PBEsol gives Y4Te3Se4 [C2/m] a shear modulus (Hill average) of 24.86 GPa, a Young's modulus (Hill average) of 63.87 GPa, a highest zone-centre vibration of the computed cell of 206.7 cm⁻¹, a Poisson's ratio (Hill average) of 0.285, a longitudinal speed of sound in a polycrystal of 3.861 km/s and a transverse speed of sound in a polycrystal of 2.118 km/s. PBEsol gives ordered SnPbS1.5Se0.5 [Cm] a shear modulus (Hill average) of 30.85 GPa, a Young's modulus (Hill average) of 78.00 GPa, a highest zone-centre vibration of the computed cell of 215.8 cm⁻¹, a Poisson's ratio (Hill average) of 0.264, a longitudinal speed of sound in a polycrystal of 3.767 km/s and a transverse speed of sound in a polycrystal of 2.132 km/s. SevenNet-0 (machine-learned potential) predicts that strontium zincate [R-3m] has a shear modulus (Hill average) of 14.18 GPa, a Young's modulus (Hill average) of 38.89 GPa, an elastic constant C11 of 67.62 GPa, an elastic constant C12 of 26.65 GPa, an elastic constant C13 of 36.95 GPa and an elastic constant C33 of 151.4 GPa. LDA gives cubic mercury(II) fluoride a shear modulus (Hill average) of 21.20 GPa, a Young's modulus (Hill average) of 60.07 GPa, an elastic constant C11 of 171.5 GPa, an elastic constant C12 of 94.56 GPa and an elastic constant C44 of 13.91 GPa. PBEsol predicts that OsSbS [P2_1/c] has a shear modulus (Hill average) of 105.3 GPa, a Young's modulus (Hill average) of 261.0 GPa, a Poisson's ratio (Hill average) of 0.240, a longitudinal speed of sound in a polycrystal of 5.444 km/s and a transverse speed of sound in a polycrystal of 3.186 km/s. PET-OMat-S (machine-learned potential) gives MnGe3SSe3 [Cm] (remark: not the ground state) a shear modulus (Hill average) of 10.37 GPa, a Young's modulus (Hill average) of 28.38 GPa, a Poisson's ratio (Hill average) of 0.368, a longitudinal speed of sound in a polycrystal of 3.135 km/s, a transverse speed of sound in a polycrystal of 1.432 km/s and an elastic Debye temperature of 170.9 K. PET-MAD-S 1.6 (machine-learned potential) predicts that ZnTiBr6 [Fm-3m] has a shear modulus (Hill average) of 12.16 GPa, a Young's modulus (Hill average) of 32.91 GPa, an elastic constant C11 of 51.57 GPa, an elastic constant C12 of 30.12 GPa, an elastic constant C44 of 13.23 GPa and a Poisson's ratio (Hill average) of 0.353. PET-OMAD-S (machine-learned potential) predicts that ordered In0.5Al0.5As0.25Sb0.75 [P-4m2] has a shear modulus (Hill average) of 23.19 GPa, a Young's modulus (Hill average) of 60.05 GPa, an elastic constant C11 of 84.59 GPa, an elastic constant C12 of 23.71 GPa, an elastic constant C13 of 38.83 GPa and an elastic constant C33 of 66.56 GPa. PET-OMAD-S (machine-learned potential) gives wolframite-type scandium orthotantalate a shear modulus (Hill average) of 71.18 GPa, a Young's modulus (Hill average) of 188.1 GPa, a Poisson's ratio (Hill average) of 0.321, a longitudinal speed of sound in a polycrystal of 6.240 km/s, a transverse speed of sound in a polycrystal of 3.201 km/s and an elastic Debye temperature of 472.2 K. PET-OMat-S (machine-learned potential) gives W3RuN4 [P3m1] a shear modulus (Hill average) of 68.72 GPa, a Young's modulus (Hill average) of 189.7 GPa, an elastic constant C11 of 322.6 GPa, an elastic constant C12 of 181.5 GPa, an elastic constant C13 of 222.8 GPa and an elastic constant C33 of 609.9 GPa. PET-MAD-S 1.6 (machine-learned potential) predicts that ordered MgS0.2Te0.8 [I-4] has a shear modulus (Hill average) of 14.76 GPa, a Young's modulus (Hill average) of 39.33 GPa, an elastic constant C11 of 55.23 GPa, an elastic constant C12 of 28.61 GPa, an elastic constant C13 of 33.52 GPa and an elastic constant C33 of 50.38 GPa. PET-OMAD-S (machine-learned potential) predicts that SrPb2Te3 [P-3m1] has a shear modulus (Hill average) of 20.86 GPa, a Young's modulus (Hill average) of 52.88 GPa, an elastic constant C11 of 64.39 GPa, an elastic constant C12 of 18.28 GPa, an elastic constant C13 of 30.80 GPa and an elastic constant C33 of 52.80 GPa. SevenNet-0 (machine-learned potential) gives MgTaCo6 [P4/mmm] a shear modulus (Hill average) of 56.33 GPa, a Young's modulus (Hill average) of 151.1 GPa, an elastic constant C11 of 199.2 GPa, an elastic constant C12 of 141.3 GPa, an elastic constant C13 of 138.2 GPa and an elastic constant C33 of 189.2 GPa. PET-OMat-S (machine-learned potential) gives V5In4 [I4/mmm] a shear modulus (Hill average) of 30.89 GPa, a Young's modulus (Hill average) of 84.77 GPa, an elastic constant C11 of 149.1 GPa, an elastic constant C12 of 75.81 GPa, an elastic constant C13 of 102.4 GPa and an elastic constant C33 of 137.1 GPa. PET-OMat-S (machine-learned potential) gives Mg4PdAg2 [R-3m] a shear modulus (Hill average) of 23.24 GPa, a Young's modulus (Hill average) of 61.34 GPa, an elastic constant C11 of 89.83 GPa, an elastic constant C12 of 47.60 GPa, an elastic constant C13 of 37.01 GPa and an elastic constant C33 of 88.10 GPa. PET-OMAD-S (machine-learned potential) predicts that B3PAsSb [Cm] has a shear modulus (Hill average) of 98.13 GPa, a Young's modulus (Hill average) of 236.8 GPa, a Poisson's ratio (Hill average) of 0.207, a Vickers hardness (empirical estimate) of 14.82 GPa, a longitudinal speed of sound in a polycrystal of 7.209 km/s and a transverse speed of sound in a polycrystal of 4.384 km/s.